Computed values

Formula, Space group, Method, Result
ScUO4, R-3m, DFT-r2SCAN, "cell volume V (hexagonal axes, Z = 3) 213.5 Å³"
nickel, -, rev-vdW-DF2, conventional cell volume (4 atoms) 42.61 Å³
tetragonal AlMn3Ta2, "P4/mmm, #123", PET-OMat-S (machine-learned potential), conventional cell volume (6 atoms) 83.02 Å³
rhombohedral ZnBN, "R-3m, #166", r2SCAN+rVV10, "unit cell volume (hexagonal axes, 18 atoms) 212.8 Å³; volume per atom 11.82 Å³"
monoclinic rubidium ditungstate, "C2/c, #15", DFT-r2SCAN, volume of the conventional unit cell (44 atoms) 865.0 Å³
orthorhombic GaAlB2N4, "Amm2, #38", DFT (LDA), volume of the unit cell (16 atoms) 128.7 Å³
Li2NaCrF6, Fm-3m, DFT-PBE, volume of the unit cell 536.9 Å³; number of formula units Z 4
K2RaPtO4, I-4m2, DFT-r2SCAN, unit cell volume 290.9 Å³; number of formula units Z 2
rhombohedral Au12PtMg6, "R-3, #148", DFT-r2SCAN, unit cell volume (hexagonal axes) 1015 Å³; number of formula units Z 3
LiAgAlGaS4, I-4, PET-OMat-S (machine-learned potential), unit cell volume 334.1 Å³; number of atoms in the cell 16; volume per atom 20.88 Å³
monoclinic CaSbO2Cl, "P2_1/m, #11", DFT-r2SCAN, unit cell volume (Z = 2) 191.1 Å³; volume per atom 19.11 Å³
Al3GaGe2O10, Pnn2, DFT-PBEsol, unit cell volume 372.2 Å³; number of formula units Z 2
orthorhombic gallium arsenate, "Cmmm, #65", DFT-r2SCAN, conventional cell volume 114.5 Å³; number of atoms in the cell 12
Pb2ZrTiO6, P4mm, DFT-r2SCAN, conventional cell volume (10 atoms) 137.9 Å³
Ta2RuPt, C2/m, DFT-r2SCAN, volume of the unit cell (Z = 4) 257.0 Å³; volume per atom 16.06 Å³
monoclinic BiLaO2Cl2, "P2_1/m, #11", r2SCANh, cell volume 232.8 Å³; number of formula units Z 2
tetragonal Al3Pt2Nb, "P4/mmm, #123", r2SCAN+SOC, unit cell volume 90.73 Å³; number of formula units Z 1
tetragonal Cu2BeSiTe4, "I-42m, #121", PET-OMAD-S (machine-learned potential), volume of the conventional unit cell 394.7 Å³; number of atoms in the cell 16; volume per atom 24.67 Å³
monoclinic ZnMg2O3, "P2/m, #10", optPBE-vdW, volume of the conventional unit cell 117.7 Å³; number of atoms in the cell 12
B2 iron rhodium, "Pm-3m, #221", DFT-r2SCAN, unit-cell volume 26.80 Å³; number of formula units Z 1; volume per atom 13.40 Å³
Ag2In3Sn, Fmm2, PET-OMat-S (machine-learned potential), volume of the conventional unit cell 566.6 Å³; number of formula units Z 4
hexagonal AuYGe, "P6_3mc, #186", MACE-MPA-0 (machine-learned potential), cell volume (Z = 2) 127.6 Å³
monoclinic TaSrBr7, "P2_1/m, #11", PET-MAD-S 1.6 (machine-learned potential), cell volume V (Z = 2) 737.6 Å³; volume per atom 40.98 Å³
orthorhombic cesium telluride, "Cmcm, #63", DFT-r2SCAN, unit-cell volume 1344 Å³; number of atoms in the cell 24; volume per atom 55.98 Å³